Computed values

NpC6 [P4/mmm] by LDA (remark: not the ground state) -> cell volume V 61.00 Å³, number of atoms in the cell 7
FePd2Pt5 [I4/mmm] by r2SCAN -> unit cell volume (Z = 2) 238.4 Å³
RbTl2Cr3O12 [C2/m] by r2SCAN+rVV10 -> unit cell volume (Z = 4) 1166 Å³
V2OCl4 [P-1] by HSE06+D3 -> unit cell volume (14 atoms) 277.9 Å³
Hf3Ta3BC5 [Cm] by PET-OMat-S (machine-learned potential) -> conventional cell volume 287.7 Å³, number of formula units Z 2
B2 MgLa [Pm-3m] by r2SCAN-L -> volume of the unit cell 61.65 Å³, number of atoms in the cell 2
In3WO6 [R-3] by r2SCAN -> unit cell volume (hexagonal axes, 60 atoms) 1046 Å³, volume per atom 17.43 Å³
Ta5NbC3N3 [Imm2] by PET-OMat-S (machine-learned potential) -> cell volume (Z = 2) 285.0 Å³